Compound & Space group & Theory & Volume of the unit cell [Å³] & Number of formula units Z \\
\hline
Li6PAs & P-6m2 & PET-OMAD-S (machine-learned potential) & 120.2 & 1 \\